* TlBa$_{2}$Ca$_{3}$Cu$_{4}$O$_{11}$ (space group #25): r2SCAN meta-GGA mean Bader effective charge Q$_{B}$ of Tl 1.38 e, mean Bader effective charge Q$_{B}$ of Ba 1.56 e, mean Bader effective charge Q$_{B}$ of Ca 1.58 e, mean Bader effective charge Q$_{B}$ of Cu 1.08 e, mean Bader effective charge Q$_{B}$ of O -1.23 e